First-principles data

Calculations on Pd$_4$CuSn (C2/m) with DFT-r2SCAN yield a distance between the nearest palladium and copper atoms of 2.71 angstrom, a closest Pd–Pd contact distance of 2.74 angstrom and a distance between the nearest palladium and tin atoms of 2.74 angstrom.
Calculations on a vacancy on the P sublattice in Sr$_3$AlP$_3$ (Cmce) (Wyckoff position 16g (0.16, 0.2, 0.62)) with r²SCAN+rVV10 with HSE06 band edges (remark: further charges may be stable) yield a no. of unpaired e⁻ (charge +3) of 0.00, a no. of unpaired e⁻ (charge +2) of 1 and a no. of unpaired e⁻ (charge +1) of 0.00.
Calculations on Y$_2$RuIr(331) (Fm$\bar{3}$m) with DFT-r2SCAN yield a γ$_{surf}$ of 1.83 J m⁻².
With DFT-r2SCAN, we obtain for BaAg$_3$AuCd (P$\bar{6}$m2) a ρ of 9.19 g/cc, an energy relative to competing phases of 42 meV per atom, a cohesion energy of 2.80 eV/atom and a density of states at the Fermi level of 0.39 per eV per atom.